Computed values

We ran r2SCAN meta-GGA on scheelite lanthanum niobate and found that its La 5d electron count per atom (filled states) is 1.1, its La 5d-band center vs. VBM (occupied states) is -2.52 eV, its La 4f electron count per atom (filled states) is 0.2, its La 4f-band center vs. VBM (occupied states) is -1.56 eV, its Nb 4d electron count per atom (filled states) is 2.6 and its Nb 4d-band center vs. VBM (occupied states) is -2.99 eV.
When La<sub>5</sub>Si<sub>2</sub>Te<sub>2</sub> (Cmce) is calculated with r2SCAN+rVV10, the Te 5s electron count per atom (filled states) is 1.6, the centroid of the occupied Te 5s PDOS (E<sub>F</sub> = 0) is -12.03 eV, the Te 5p electron count per atom (filled states) is 4.3 and the centroid of the occupied Te 5p PDOS (E<sub>F</sub> = 0) is -3.84 eV.
When Cu<sub>2</sub>RhTeO<sub>6</sub> (P-1) is calculated with r2SCAN+U, the Cu 3d electron count per atom (filled states) is 9.5, the Cu 3d-band center vs. VBM (occupied states) is -2.84 eV, the Rh 4d electron count per atom (filled states) is 7.3, the Rh 4d-band center vs. VBM (occupied states) is -2.46 eV, the Te 5s electron count per atom (filled states) is 0.8 and the Te 5s-band center vs. VBM (occupied states) is -10.35 eV.
We ran r2SCAN+rVV10 on Cs<sub>2</sub>HgTe<sub>2</sub> (I4/mmm) and found that its Cs 5p electron count per atom (filled states) is 6.0, its Cs 5p-band center vs. VBM (occupied states) is -8.32 eV, its Hg 5d electron count per atom (filled states) is 9.9, its Hg 5d-band center vs. VBM (occupied states) is -6.77 eV, its Te 5s electron count per atom (filled states) is 1.9 and its Te 5s-band center vs. VBM (occupied states) is -9.91 eV.
When thorium nitride iodide (P4/nmm) is calculated with r2SCAN+rVV10, the Th 6d electron count per atom (filled states) is 1.9, the Th 6d-band center vs. VBM (occupied states) is -2.63 eV, the Th 5f electron count per atom (filled states) is 0.7, the Th 5f-band center vs. VBM (occupied states) is -1.17 eV, the N 2p electron count per atom (filled states) is 3.8 and the N 2p-band center vs. VBM (occupied states) is -1.50 eV.
When Zn<sub>4</sub>TeSe<sub>3</sub> (P-43m) is calculated with r2SCAN+rVV10, the Se 4p electron count per atom (filled states) is 5.2 and the Se 4p-band center vs. VBM (occupied states) is -2.72 eV.
When C<sub>24</sub>H<sub>32</sub>N<sub>2</sub>O<sub>4</sub> (P-1) is calculated with r2SCAN+rVV10, the C 2p electron count per atom (filled states) is 2.8, the C 2p-band center vs. VBM (occupied states) is -5.22 eV, the H 1s electron count per atom (filled states) is 0.7, the H 1s-band center vs. VBM (occupied states) is -5.17 eV, the O 2p electron count per atom (filled states) is 4.6 and the O 2p-band center vs. VBM (occupied states) is -3.73 eV.
We ran r2SCAN meta-GGA on NiPd (R-3m) and found that its Ni 3d electron count per atom (filled states) is 8.7, its centroid of the occupied Ni 3d PDOS (E<sub>F</sub> = 0) is -2.22 eV, its Pd 4d electron count per atom (filled states) is 9.3 and its centroid of the occupied Pd 4d PDOS (E<sub>F</sub> = 0) is -3.21 eV.
We ran r2SCAN meta-GGA on Sc<sub>3</sub>Ni<sub>8</sub>Sn (P3m1) and found that its Sc 3d electron count per atom (filled states) is 2.0, its centroid of the occupied Sc 3d PDOS (E<sub>F</sub> = 0) is -2.43 eV, its Ni 3d electron count per atom (filled states) is 8.9, its centroid of the occupied Ni 3d PDOS (E<sub>F</sub> = 0) is -2.05 eV, its Sn 5s electron count per atom (filled states) is 1.4 and its centroid of the occupied Sn 5s PDOS (E<sub>F</sub> = 0) is -8.55 eV.
We ran r2SCAN meta-GGA on La<sub>5</sub>In<sub>2</sub>Sb (I4/mcm) and found that its La 5d electron count per atom (filled states) is 2.2, its centroid of the occupied La 5d PDOS (E<sub>F</sub> = 0) is -1.46 eV, its La 4f electron count per atom (filled states) is 0.1, its centroid of the occupied La 4f PDOS (E<sub>F</sub> = 0) is -1.02 eV, its In 5s electron count per atom (filled states) is 1.1 and its centroid of the occupied In 5s PDOS (E<sub>F</sub> = 0) is -5.32 eV.
When YNbRh2Sb2 (Pmn21) is calculated with r2SCAN meta-GGA, the Sb 5s electron count per atom (filled states) is 1.5, the Sb 5s-band center vs. VBM (occupied states) is -9.96 eV, the Sb 5p electron count per atom (filled states) is 3.5 and the Sb 5p-band center vs. VBM (occupied states) is -3.27 eV.
We ran r2SCAN meta-GGA on BiCrS<sub>2</sub> (R-3m) and found that its S 3p electron count per atom (filled states) is 4.7 and its centroid of the occupied S 3p PDOS (E<sub>F</sub> = 0) is -3.63 eV.
When PdAu5Zn6 (Immm) is calculated with r2SCAN meta-GGA, the Pd 4d electron count per atom (filled states) is 9.6, the centroid of the occupied Pd 4d PDOS (E<sub>F</sub> = 0) is -3.13 eV, the Au 5d electron count per atom (filled states) is 9.8, the centroid of the occupied Au 5d PDOS (E<sub>F</sub> = 0) is -5.14 eV, the Zn 3d electron count per atom (filled states) is 10 and the centroid of the occupied Zn 3d PDOS (E<sub>F</sub> = 0) is -7.82 eV.
We ran r2SCAN+U on CoTe<sub>2</sub>O<sub>5</sub> (Pbcn) and found that its Co 3d electron count per atom (filled states) is 7.2, its Co 3d-band center vs. VBM (occupied states) is -2.87 eV, its Te 5s electron count per atom (filled states) is 1.4, its Te 5s-band center vs. VBM (occupied states) is -8.90 eV, its Te 5p electron count per atom (filled states) is 1.9 and its Te 5p-band center vs. VBM (occupied states) is -5.18 eV.
We ran r2SCAN meta-GGA on V<sub>4</sub>Mo<sub>2</sub>Ga<sub>3</sub>C<sub>3</sub> (C2/c) and found that its Ga 4p electron count per atom (filled states) is 2.2, its centroid of the occupied Ga 4p PDOS (E<sub>F</sub> = 0) is -3.62 eV, its C 2p electron count per atom (filled states) is 3.2 and its centroid of the occupied C 2p PDOS (E<sub>F</sub> = 0) is -5.12 eV.
When CaAgAs (P2<sub>1</sub>/m) is calculated with r2SCAN meta-GGA, the Ag 4d electron count per atom (filled states) is 9.9, the centroid of the occupied Ag 4d PDOS (E<sub>F</sub> = 0) is -5.22 eV, the As 4s electron count per atom (filled states) is 1.8, the centroid of the occupied As 4s PDOS (E<sub>F</sub> = 0) is -11.25 eV, the As 4p electron count per atom (filled states) is 4.7 and the centroid of the occupied As 4p PDOS (E<sub>F</sub> = 0) is -2.89 eV.
We ran r2SCAN meta-GGA on K<sub>2</sub>BC<sub>3</sub>N<sub>3</sub> (Fdd2) and found that its N 2p electron count per atom (filled states) is 3.7 and its N 2p-band center vs. VBM (occupied states) is -4.93 eV.
We ran r2SCAN+rVV10 on Cs<sub>3</sub>Np<sub>3</sub>ZrS<sub>8</sub> (R-3m) and found that its Cs 5p electron count per atom (filled states) is 6.0, its Cs 5p-band center vs. VBM (occupied states) is -9.73 eV, its Np 6d electron count per atom (filled states) is 1.9, its Np 5f electron count per atom (filled states) is 4.2, its Np 5f-band center vs. VBM (occupied states) is -0.80 eV and its Zr 4d electron count per atom (filled states) is 2.5.
When Sc<sub>5</sub>TiN<sub>6</sub> (C2/m) is calculated with r2SCAN meta-GGA, the Sc 3d electron count per atom (filled states) is 1.5, the centroid of the occupied Sc 3d PDOS (E<sub>F</sub> = 0) is -3.90 eV, the Ti 3d electron count per atom (filled states) is 2.3, the centroid of the occupied Ti 3d PDOS (E<sub>F</sub> = 0) is -4.05 eV, the N 2p electron count per atom (filled states) is 4.2 and the centroid of the occupied N 2p PDOS (E<sub>F</sub> = 0) is -4.01 eV.
We ran r2SCAN+rVV10 on Tl<sub>2</sub>NpGeS<sub>4</sub> (P2/m) and found that its Tl 6s electron count per atom (filled states) is 1.9, its Tl 6s-band center vs. VBM (occupied states) is -4.71 eV, its Tl 6p electron count per atom (filled states) is 0.9, its Np 6d electron count per atom (filled states) is 2.3, its Np 5f electron count per atom (filled states) is 3.9 and its Np 5f-band center vs. VBM (occupied states) is -1.20 eV.
We ran r2SCAN meta-GGA on NbMn<sub>4</sub>Ir (F-43m) and found that its Nb 4d electron count per atom (filled states) is 4.4, its centroid of the occupied Nb 4d PDOS (E<sub>F</sub> = 0) is -2.49 eV, its Mn 3d electron count per atom (filled states) is 5.7, its centroid of the occupied Mn 3d PDOS (E<sub>F</sub> = 0) is -2.65 eV, its Ir 5d electron count per atom (filled states) is 8.0 and its centroid of the occupied Ir 5d PDOS (E<sub>F</sub> = 0) is -3.03 eV.
We ran r2SCAN meta-GGA on SmRu<sub>2</sub>P<sub>2</sub> (I4/mmm) and found that its Sm 5d electron count per atom (filled states) is 2.2, its centroid of the occupied Sm 5d PDOS (E<sub>F</sub> = 0) is -3.30 eV, its Ru 4d electron count per atom (filled states) is 7.4, its centroid of the occupied Ru 4d PDOS (E<sub>F</sub> = 0) is -3.26 eV, its P 3p electron count per atom (filled states) is 3.3 and its centroid of the occupied P 3p PDOS (E<sub>F</sub> = 0) is -5.39 eV.
When Sr<sub>3</sub>MgRh<sub>3</sub> (Cmcm) is calculated with r2SCAN meta-GGA, the Rh 4d electron count per atom (filled states) is 8.9 and the centroid of the occupied Rh 4d PDOS (E<sub>F</sub> = 0) is -1.68 eV.
We ran r2SCAN meta-GGA on Ag<sub>2</sub>SnAsS<sub>4</sub> (P1) and found that its Ag 4d electron count per atom (filled states) is 9.8, its centroid of the occupied Ag 4d PDOS (E<sub>F</sub> = 0) is -3.52 eV, its Sn 5s electron count per atom (filled states) is 1.6, its centroid of the occupied Sn 5s PDOS (E<sub>F</sub> = 0) is -6.17 eV, its Sn 5p electron count per atom (filled states) is 1.8 and its As 4s electron count per atom (filled states) is 1.8.